Simulation summary

compound, symmetry, functional, result
chalcopyrite CuGaS2, I-42d, DFT-r2SCAN, unit-cell volume 297.4 Å³; number of formula units Z 4
La2TiPd9, P4/mmm, DFT-r2SCAN, unit-cell volume 207.0 Å³; number of formula units Z 1; volume per atom 17.25 Å³
PdS, P42/mmc, DFT-r2SCAN, unit-cell volume 75.36 Å³; number of atoms in the cell 4
ZrSn2GeO8, Cmm2, SevenNet-0 (machine-learned potential), unit-cell volume (24 atoms) 288.9 Å³